First-principles data

* monoclinic strontium chromium molybdenum oxide Sr2CrMoO6 in #14: r2SCAN+U shortest Mo–O bond length 1.92 angstrom, shortest Cr–O bond length 1.95 angstrom, shortest Sr–O bond length 2.59 angstrom